Calculated properties

At the phonons alone in r2SCAN, at 300 K level, tetragonal Hf₂Si (I4/mcm) shows a r2SCAN electron mean free path at 300 K of 10.4 nm.

At the phonons alone in r2SCAN, at 300 K level, tetragonal LiPd₂CuH (P4/mmm) shows a r2SCAN electron mean free path at 300 K of 19.9 nm.

At the phonons alone in r2SCAN, at 300 K level, ThBiSb (I4/mmm) shows a r2SCAN electron mean free path at 300 K of 16.7 nm.

At the phonons alone in r2SCAN, at 300 K level, CaCuGa (Imm2) shows a r2SCAN electron mean free path at 300 K of 8.6 nm.

According to phonons alone in r2SCAN, at 300 K, TiN has a r2SCAN electron mean free path at 300 K of 3.8 nm.

At the phonons alone in r2SCAN, at 300 K level, ScRh3 (Pm-3m) shows a r2SCAN electron mean free path at 300 K of 6.6 nm.